Q: What does r2SCAN give for La2TiPd3Sn4 (#115)?
A: The d_NN(Pd–Sn) is 2.66 Å, the d_NN(Ti–Sn) is 2.75 Å and the d_NN(La–Pd) is 3.43 Å.

Task: estimate the r2SCAN result for PdSi4P4 (P1).
Answer: d_NN(Si–P) 2.22 Å and d_NN(Pd–Si) 2.35 Å